Simulation summary

Within r²SCAN, Ag6Au3In2 [C2/m] is found to have an electrons per atom (filled shells, In 5p) of 2.6 and a band centre from the Fermi level (filled shells, In 5p) of -3.64 eV.
C7H10Al3FNO12P3 [P-1] was studied in r2SCAN+rVV10, where its electrons per atom (filled shells, F 2p) equals 5.7 and its band centre from the valence band top (filled shells, F 2p) equals -3.29 eV.
Within r²SCAN, AgGaSi2As4 [I-42m] is found to have a net magnetic moment of 0.00 μB per atom.
Within HSEsol, the (001) surface plane of Ruddlesden-Popper Sr2TiO4 (12.5 Å thick) is found to have a surface electron affinity of 1.62 eV.